Simulation summary

HSE06 gives a vacant oxygen site in amorphous SnO2 (site-averaged, E_F at the VBM, chemical potential referenced to molecular O2) (remark: this method failed its lab check; a learned potential made the glass; only 2 of 6 sites gave a value; the carrier often lies away from the defect) a formation energy (charge -2) of 9.24 eV. r2SCAN gives zirconium-site ytterbium in amorphous ZrO2 (site average, E_F − E_V = 0, elemental references: fcc Yb, omega-phase Zr) (remark: the same calculation in HSE06 failed its lab check; a learned potential made the glass) a formation energy (charge -1) of 3.39 eV and a formation energy (charge -2) of 6.62 eV. r2SCAN gives lanthanum-site gallium in amorphous La2O3 (mean over sites, Fermi level at the valence band's top, against α-Ga and double hcp La) (remark: the same calculation in HSE06 failed its lab check; a learned potential made the glass) a formation energy (charge +1) of 3.10 eV, a formation energy (charge 0) of 3.34 eV, a formation energy (charge -1) of 6.68 eV and a formation energy (charge -2) of 8.95 eV. r2SCAN predicts that interstitial H in amorphous LaAlO3 (mean over sites, Fermi level at the valence band's top, against H2 molecules) (remark: the same calculation in HSE06 failed its lab check; a learned potential made the glass) has a formation energy (charge +1) of -2.36 eV, a formation energy (charge 0) of 1.55 eV and a formation energy (charge -1) of 3.12 eV. r2SCAN predicts that Yb on Hf's site in amorphous HfO2 (mean over sites, Fermi level at the valence band's top, against fcc Yb and hcp Hf) (remark: the same calculation in HSE06 failed its lab check; a learned potential made the glass; a lower structure may be missing) has a formation energy (charge 0) of 3.35 eV. r2SCAN gives silicon-site chromium in amorphous Al2SiO5 (site-averaged, E_F at the VBM, referenced to bcc Cr and elemental Si) (remark: the same calculation in HSE06 failed its lab check; a learned potential made the glass) a formation energy (charge +2) of 3.13 eV, a formation energy (charge +1) of 2.58 eV, a formation energy (charge 0) of 3.25 eV, a formation energy (charge -1) of 5.53 eV and a formation energy (charge -2) of 9.75 eV. HSE06 gives a chlorine interstitial in amorphous TeO2 (site-averaged, E_F at the VBM, chemical potential referenced to molecular Cl2) (remark: this method failed its lab check; a learned potential made the glass) a formation energy (charge 0) of 1.02 eV and a formation energy (charge -1) of 1.60 eV. r2SCAN predicts that interstitial Zn in amorphous Si3N4 (mean over sites, Fermi level at the valence band's top, against hcp Zn) (remark: the same calculation in HSE06 failed its lab check in oxides; a learned potential made the glass) has a formation energy (charge +2) of -0.71 eV, a formation energy (charge +1) of 0.75 eV and a formation energy (charge 0) of 2.24 eV. RPA+ on HSE06's orbitals predicts that a neutral vacant iodine site in rock-salt rubidium iodide (net charge 0, unpaired electrons: 1) (remark: this method missed its lab check) has a formation energy (against half a free I2 molecule) of 4.16 eV. r2SCAN gives a chlorine interstitial in amorphous AlN (site-averaged, E_F at the VBM, chemical potential referenced to molecular Cl2) (remark: the same calculation in HSE06 failed its lab check in oxides; a learned potential made the glass) a formation energy (charge +1) of 1.36 eV, a formation energy (charge 0) of 1.76 eV and a formation energy (charge -1) of 2.42 eV. r2SCAN gives yttrium-site tin in amorphous Y2O3 (site-mean value, E_F = 0 eV relative to the VBM, reservoirs gray Sn (α phase) and close-packed hexagonal Y) (remark: the same calculation in HSE06 failed its lab check; a learned potential made the glass) a formation energy (charge +1) of 3.47 eV, a formation energy (charge 0) of 6.37 eV and a formation energy (charge -1) of 8.15 eV.